First-principles data

compound & symmetry & method & remark & result \\
\hline
K$_2$PdBr$_4$ & P4/mmm, tetragonal & r²SCAN+SOC & The undoped crystal's own electrons and holes change the coefficient by 10 μV/K or more up to 10¹⁸ per cm³ at 900 K, and the second set's often at heavier doping and lower temperature too. Those values hang on the gap, and on giving electrons and holes the same relaxation time. r2SCAN usually makes a gap too narrow. HSE06 gives these bands a gap of 2.42 eV & undoped a-axis Seebeck coefficient at 900 K -812 uV/K; intrinsic c-axis thermopower at 900 K 644 uV/K \\
PtP$_2$S$_6$ & C2, monoclinic & HSE06+SOC & - & thermopower S (undoped, best-conducting direction, 900 K) 80 uV/K; intrinsic S at T = 900 K along the principal axis with the second-largest σ -82 uV/K; intrinsic Seebeck coefficient along the least conductive principal axis at 900 K -482 uV/K \\
orthorhombic CaPbO$_3$ & - & r²SCAN+SOC & The undoped crystal's own electrons and holes change the coefficient by 10 μV/K or more up to 10¹⁸ per cm³ at 900 K, and the second set's often at heavier doping and lower temperature too. Those values hang on the gap, and on giving electrons and holes the same relaxation time. r2SCAN usually makes a gap too narrow. HSE06 gives these bands a gap of 1.70 eV & undoped a-axis Seebeck coefficient at 900 K -492 uV/K; Seebeck coefficient S$_b$ of the undoped material at 900 K -370 uV/K; intrinsic c-axis thermopower at 900 K -540 uV/K \\
TlTbS$_2$ & R-3m, rhombohedral & r²SCAN+SOC & - & intrinsic thermopower at 900 K 446 uV/K \\
Nb2O3 & C2/c & HSE06+SOC & - & thermopower S (undoped, best-conducting direction, 300 K) -12 uV/K; thermopower S (undoped, best-conducting direction, 600 K) -25 uV/K; thermopower S (undoped, best-conducting direction, 900 K) -34 uV/K; intrinsic S at T = 300 K along the principal axis with the second-largest σ 56 uV/K; intrinsic S at T = 600 K along the principal axis with the second-largest σ 94 uV/K; intrinsic S at T = 900 K along the principal axis with the second-largest σ 114 uV/K \\
CuCd$_2$GaTe$_4$ & I-42m, tetragonal & r²SCAN+SOC & The undoped crystal's own electrons and holes change the coefficient by 10 μV/K or more up to 10¹⁹ per cm³ at 900 K, and the second set's often at heavier doping and lower temperature too. Those values hang on the gap, and on giving electrons and holes the same relaxation time. r2SCAN usually makes a gap too narrow. HSE06 gives these bands a gap of 1.09 eV & undoped a-axis Seebeck coefficient at 600 K -384 uV/K; undoped a-axis Seebeck coefficient at 900 K -265 uV/K; intrinsic c-axis thermopower at 600 K -337 uV/K; intrinsic c-axis thermopower at 900 K -190 uV/K \\
Sr2Cu2O5 & Pbam & r²SCAN+SOC & The undoped crystal's own electrons and holes change the coefficient by 10 μV/K or more up to 10²¹ per cm³ at 300 K, up to 10²¹ at 600 K and up to 10²¹ at 900 K, and the second set's often at heavier doping and lower temperature too. Those values, of which some even have their sign reversed, hang on the overlap, and on giving electrons and holes the same relaxation time. r2SCAN can close a real gap & undoped a-axis Seebeck coefficient at 300 K 32 uV/K; undoped a-axis Seebeck coefficient at 600 K 41 uV/K; undoped a-axis Seebeck coefficient at 900 K 37 uV/K; Seebeck coefficient S$_b$ of the undoped material at 300 K 16 uV/K; Seebeck coefficient S$_b$ of the undoped material at 600 K 55 uV/K; Seebeck coefficient S$_b$ of the undoped material at 900 K 74 uV/K \\
KC$_3$O$_4$N$_3$ & C2/m, monoclinic & HSE06+SOC & - & intrinsic thermopower at 900 K 132 uV/K \\